{"formula": "tetragonal AgCu₂GaS₄", "sg": "I4̄2m", "xc": "PET-OMat-S (machine-learned potential)", "unit cell volume [Å³]": 315.2, "number of atoms in the cell": 16}